Calculated properties

We ran r²SCAN+rVV10 on C11H16ClN3O6S2 [P-1] and found that its field gradient Vzz (Cl) is 35.9 ×10²¹ V/m², its field gradient's asymmetry (Cl) is 0.13, its quadrupole coupling size (Cl) is 70.9 MHz and its highest NQR line (Cl) is 35.6 MHz. We ran r²SCAN on PdPt2Bi [Imma] and found that its electrons per atom (filled shells, Pd 4d) is 9.3, its band centre from the Fermi level (filled shells, Pd 4d) is -2.81 eV, its electrons per atom (filled shells, Pt 5d) is 9.1, its band centre from the Fermi level (filled shells, Pt 5d) is -3.01 eV, its electrons per atom (filled shells, Bi 6s) is 1.8 and its band centre from the Fermi level (filled shells, Bi 6s) is -11.24 eV. When scheelite-type LiYF4(101) with a Ce(001) overlayer is calculated with r²SCAN+rVV10, the spacing is 1.93 Å. When AlB2-type hafnium diboride is calculated with PET-OMAD-S (machine-learned potential), the lowest optical phonon at the zone centre (negative if imaginary) is 415.9 cm⁻¹. We ran r²SCAN on PdAg2Au [P4/mmm] and found that its reflectance (450 nm) is 47 %, its reflectance (550 nm) is 59 %, its reflectance (633 nm) is 66 % and its reflectance (650 nm) is 66 %. When C8H16N2O6S [C2/c] is calculated with r²SCAN+rVV10 shifted to the HSE06 gap, the refractive index at 589 nm (at 4° from a) is 1.54, the refractive index at 589 nm (along b) is 1.83 and the refractive index at 589 nm (nearly perpendicular to the ab plane) is 1.89. We ran r²SCAN+rVV10 on Fm-3m NaH(100) on P3121 AlAsO4(01-12) and found that its shortest distance across is 1.03 Å. We ran r²SCAN+rVV10 on NbSbS4 [Cmm2] and found that its magnetic moment is 0.00 μB/atom.